First-principles data

PET-OMat-S (machine-learned potential) predicts that cubic perovskite barium bismuthate has a volume of the conventional unit cell (Z = 1) of 86.81 Å³.